Simulation summary

Calculations on D03 Fe₃Ga with DFT (r2SCAN) (remark: doubtful) yield an enthalpy of formation of -0.06 eV atom⁻¹.